r2SCAN+rVV10 run on ScAl3(100)/AlSb(100) finished: shortest film–substrate distance = 2.73 Å, interface dipole = -0.853 eV
r2SCAN+rVV10 run on InGaSb2(001) [zincblende (100)]/AlSb(100), lattice match 2 finished: shortest cross-interface distance d_min = 2.66 Å